Calculations on the point defect V_Si× (site 11 of 12) in Si6C [R3m, no. 160] (supercell of 42 atoms) with HSE yield an electronic DOS in a window of about ±0.4 eV centered on the Fermi energy of 0.102 states/eV per atom. With r²SCAN-L, we obtain for Ti2VN3 [P21/m, no. 11] a theoretical E_g of 0.00 eV. Calculations on NaPCO [R-3, no. 148] with GGA-PBEsol yield an elastic stiffness constant C13 of 22.41 GPa, an elastic stiffness constant C33 of 56.10 GPa, an elastic stiffness constant C44 of 16.04 GPa, a VRH Poisson's ratio of 0.363, a longitudinal wave speed c_L in a polycrystal of 4.872 km/s and a shear sound speed (polycrystalline) of 2.256 km/s. With r²SCAN+rVV10, we obtain for C4H10HgS2 [C2/c] a hole effective mass along the a axis of 1.1 m_0 and a b-axis hole effective mass of 2.4 m_0. With HSE06+SOC, we obtain for LiSi2B [P42/nmc] a Seebeck tensor component S_cc at 900 K without doping of 729 μV/K. Calculations on LiICl2 [P63/mmc, no. 194] (at 1 gigapascals) with N12-SX yield a theoretical smallest valence-to-conduction band gap at the same k-point of 1.975 eV, a hole effective mass (harmonic mean over directions) of 0.884 m_0 and a median energy of optical transitions of 9.168 eV. With r²SCAN, we obtain for NbCr2Si6 [C222, no. 21] a PDOS(E_F) of niobium 4d orbitals per eV per atom of Nb of 0.21, a PDOS(E_F) of chromium 3d orbitals per eV per atom of Cr of 0.42 and a PDOS(E_F) of silicon 3p orbitals per eV per atom of Si of 0.023. With r²SCAN+rVV10, we obtain for K6ICl5 [C2/m, no. 12] a mean atomic volume of 32.4 Å³/atom. With r²SCAN, we obtain for Gd3AgSnS7 [P63, no. 173] a zz component of the Ag electric-field-gradient tensor in its principal axis system of 12.5 ×10²¹ V/m², a η of the EFG at Ag of 0.00, a zz component of the Gd electric-field-gradient tensor in its principal axis system of -9.17 ×10²¹ V/m², a η of the EFG at Gd of 0.22, an absolute value of the nuclear quadrupole coupling constant of gadolinium of 282 MHz and a highest Gd NQR frequency of 142 MHz. With r²SCAN+rVV10, we obtain for the Sb2Te (0001)/MnSe (100) interface a shortest interatomic distance across the interface of 3.13 Å and a dipole potential step across the interface of -0.05 eV. Calculations on Ag2HgSiTe3Se [Cm] with HSE06+SOC yield a σ/τ (undoped, 600 K) of 0.00094 ×10¹⁸ per Ω m s and a σ/τ (undoped, 900 K) of 0.029 ×10¹⁸ per Ω m s. Calculations on Cu5SnO4(BO3)2 [P21/c, no. 14] with r²SCAN yield a bandgap calculated with spin–orbit coupling (SOC) of 0.95 eV. With r²SCAN+rVV10, we obtain for Fr2NpS4 [I4/mmm, no. 139] an absolute local spin moment on Np including SOC of 1.42 μB. Calculations on langasite-type La3Zn3Ge2SbO14 with r²SCAN yield a non-SOC r2SCAN band gap of 3.55 eV. In the lab, NbO2F (cubic, Pm-3m) shows a density of 4 g/cm³ (298 K). Calculations on NbO2F [P212121, no. 19] with r²SCAN yield a convex hull distance ΔE_hull of 47 meV atom⁻¹, a cohesive energy of the solid of 6.30 eV per atom and a volumetric mass density of 4.62 g/cm3. Calculations on LaMg6Sn2 [P4/mmm, no. 123] with r²SCAN yield a zz component of the La electric-field-gradient tensor in its principal axis system of 4.24 ×10²¹ V/m², a η of the EFG at La of 0.00, an absolute value of the nuclear quadrupole coupling constant of lanthanum of 21.1 MHz, a highest La NQR frequency of 4.53 MHz, a zz component of the Sn electric-field-gradient tensor in its principal axis system of 15.1 ×10²¹ V/m² and a η of the EFG at Sn of 0.00. Calculations on SnNb(PO4)2 [C2/m, no. 12] with r²SCAN yield a theoretical direct band gap of 0.96 eV and a bandgap calculated with spin–orbit coupling (SOC) of 0.88 eV. Calculations on MnNiRhPt [Pmmm, no. 47] with r²SCAN yield a zz component of the Mn electric-field-gradient tensor in its principal axis system of 1.41 ×10²¹ V/m², an absolute value of the nuclear quadrupole coupling constant of manganese of 11.3 MHz, a highest Mn NQR frequency of 3.38 MHz, a zz component of the Ni electric-field-gradient tensor in its principal axis system of -1.31 ×10²¹ V/m² and a η of the EFG at Ni of 0.65. Calculations on La3Pt2Zn2Ge4 [Immm, no. 71] with r²SCAN yield an unscreened Drude plasma energy of 2.96 eV, a lowest of the three principal unscreened plasma energies of 2.33 eV, a lowest plasmon energy of 13.31 eV, a solar absorptance α_s (opaque) of 50 %, a luminous transmittance T_lum for a 10 nm thin film of 24 % and a spectral extent of optical hyperbolicity of 0.00 eV. With r²SCAN, we obtain for V5Al2C3 [R-3m] a shear modulus G of 152 GPa and an E-modulus of 364 GPa. With r²SCAN, we obtain for tugtupite (Na4BeAlSi4O12Cl) (at 300 kelvin) a lattice thermal conductivity κ_L of 3.3 W/(m·K), a k_L (no isotope scattering) of 3.3 W/(m·K), a κ_L at 100 nm grain size of 2.4 W/(m·K), a lattice contribution to the thermal diffusivity of 1.7 mm²/s, a C_V per unit volume of 1.95 MJ/(m³ K) and a specific-heat-weighted anharmonic phonon linewidth in percent of frequency of 2.4. With r²SCAN with HSE06 band edges, we obtain for the point defect Li_Zn in ZnInGaO4 [Cmcm, no. 63] (at the chemical potential limit most favorable to the defect) (remark: further charges may be stable) a formation energy in the 0 charge state with the Fermi level at the valence band maximum of 1.31 eV and a formation energy in the -1 charge state with the Fermi level at the valence band maximum of 2.50 eV. Calculations on the point defect Hf_Sc in ScCu3Ga2 [P63/mmc, no. 194] (1 in every 6 substituted) with HSE yield an electronic DOS in a window of about ±0.4 eV centered on the Fermi energy of 0.284 states/eV per atom. Calculations on WRu5 [Amm2, no. 38] with r²SCAN yield an avg. Im ε_inter for λ from 800 to 2500 nm of 59. Calculations on TiCoPt2 [I4/mmm, no. 139] with r²SCAN yield an absolute local spin moment on Ti including SOC of 0.22 μB, an absolute local spin moment on Co including SOC of 1.93 μB and a spin contribution to the total magnetic moment with SOC of 1.78 μB per formula unit. With BLYP, we obtain for bixbyite In2O3 [Ia-3, no. 206] a static ε_r of 12.8. With r²SCAN+rVV10, we obtain for RbH2ICl8 [P-1, no. 2] a zz component of the Rb electric-field-gradient tensor in its principal axis system of -4.57 ×10²¹ V/m², a η of the EFG at Rb of 0.84, an absolute value of the nuclear quadrupole coupling constant of rubidium of 14.8 MHz, a highest Rb NQR frequency of 8.20 MHz, a zz component of the H electric-field-gradient tensor in its principal axis system of 2.23 ×10²¹ V/m² and a η of the EFG at H of 0.01. Calculations on Fe on Zn's site in Zn2TeSe [R3m] (site 3a at 0 0 0, in the growth that favours it most) with r²SCAN+rVV10 with HSE06 band edges yield an energy of defect formation with the Fermi level at the gap centre of 0.46 eV. With r²SCAN+rVV10, we obtain for Rb2SnS3 [P-1, no. 2] a convex hull distance ΔE_hull of 0.0 meV atom⁻¹, a cohesive energy of the solid of 3.51 eV per atom, a volumetric mass density of 3.33 g/cm3 and an E_form (SOC) of -1.116 eV per atom. Calculations on Sn2PtS4Se2 [C2/m, no. 12] with AK13 yield a theoretical E_g of 1.18 eV. Calculations on CaMgGe (001) [Pnma, no. 62] (d_slab = 16.6 Å) with WC yield a conduction band minimum below the vacuum level of 2.46 eV. With r²SCAN, we obtain for Ti8ON3 [C2/m, no. 12] a shear modulus G of 82.9 GPa, an E-modulus of 217 GPa, a lateral contraction ratio ν of 0.31, a volumetric mass density of 4.97 g/cm3, a bulk modulus (K) of 191 GPa and a universal anisotropy of 6.1.